Computed values

Formula	Symmetry	System	Functional	Remark	Result
tetragonal copper thallium aluminum sulfide Cu2TlAlS4	#82	-	HSE06	-	E_f -0.62 eV/atom
monoclinic Lu2Si2Se7	#12	-	SevenNet-0 (machine-learned potential)	-	compression modulus 44 GPa
triclinic C15H19NO	#2	-	r2SCAN+rVV10	-	dNN(H–N) 1.03 angstrom; dNN(C–H) 1.08 angstrom; dNN(C–O) 1.24 angstrom; NN C–C separation 1.33 angstrom
trigonal PrNiSbO6	#149	-	r2SCAN	-	E_f -1.98 eV/atom
VFeSb(100) on a BaSnO3(100) substrate, fit 2	-	-	r2SCAN+rVV10	-	work per unit area to separate the interface into two free surfaces 2.24 J m⁻²; closest atomic contact across the interface 1.78 angstrom; interfacial dipole 0.511 eV
tetragonal silver aluminum tin antimonide Ag4AlSnSb2	#115	-	r2SCAN	-	E_f 0.15 eV/atom
Ba2Bi	Pnma	-	r2SCAN+rVV10	-	principal EFG component Vzz at the Bi site 10.3 ×10²¹ V/m²; η of the EFG at Bi 0.15; Bi quadrupolar coupling constant CQ (absolute value) 105 MHz; highest NQR transition frequency for Bi 17.5 MHz
BaVAg6	P4/nmm	-	r2SCAN	-	density 8.11 g/cc; ΔE vs. competing phases 69 meV/atom; atomisation energy per atom 3.05 eV/atom; DOS(EF) 0.40 per eV per atom
monoclinic GdSc22AlTe12S24	#6	(021) facet	r2SCAN+rVV10	-	specific surface energy 0.51 J m⁻²
rhombohedral potassium zinc arsenide K4ZnAs2	#166	-	r2SCAN+rVV10	-	electron band mass 0.27 m_e
tetragonal Ta3W2SiB2	#108	-	r2SCAN	-	density 14.97 g/cc; ΔE vs. competing phases 41 meV/atom; atomisation energy per atom 7.67 eV/atom; DOS(EF) 0.34 per eV per atom
trigonal Eu2Zn2O2SeS	#156	-	r2SCAN	-	magnetic moment per atom 1.75 μB per atom
trigonal MgGeTeO6	#150	temperature: 300	Boltzmann equation in PET-MAD, on a structure that the potential relaxed and DFT didn't	-	wave-like tunneling fraction of κL at 300 K from the Boltzmann transport equation with a machine learning potential 4.82 %; 4ph share of the total scattering rate of heat-carrying phonons at 300 K (phonon BTE with an ML potential) 1.6 %; MLIP-BTE mean free path Λ50 at 50% thermal conductivity accumulation at 300 K 76.3 nm; κL along a at 300 K (MLIP, BTE) 11.57 W m⁻¹ K⁻¹; phononic thermal conductivity κph parallel to the crystallographic b axis at 300 K from the BTE with a machine learning potential (MLP) 11.57 W m⁻¹ K⁻¹; c-axis lattice thermal conductivity at 300 K from the Boltzmann transport equation with a machine-learned potential 14.46 W m⁻¹ K⁻¹
TiNi4Al5	P4/mmm	-1% biaxial strain in the (001) plane	HSE12	-	calculated energy gap 0.00 eV
tetragonal ordered In0.75Al0.25Sb	#121	conduction-band electrons	r2SCAN + spin-orbit coupling	The undoped crystal's own electrons and holes change the coefficient by 10 μV/K or more up to 10¹⁸ per cm³ at 900 K, and the second set's often at heavier doping and lower temperature too. Those values hang on the gap, and on giving electrons and holes the same relaxation time. r2SCAN usually makes a gap too narrow. HSE06 gives these bands a gap of 0.64 eV	peak thermoelectric power factor per relaxation time at 300 K 8.5 ×10¹⁰ W/(m K² s); peak thermoelectric power factor per relaxation time at 600 K 30 ×10¹⁰ W/(m K² s); peak thermoelectric power factor per relaxation time at 900 K 57 ×10¹⁰ W/(m K² s)
tetragonal lanthanum yttrium aluminum carbide La2YAlC	#123	-	r2SCAN	-	partial DOS of La 5d states at EF per eV and La atom 0.35; partial DOS of La 4f states at EF per eV and La atom 0.054; partial DOS of Y 4d states at EF per eV and Y atom 0.37; partial DOS of Al 3p states at EF per eV and Al atom 0.45; partial DOS of C 2p states at EF per eV and C atom 0.37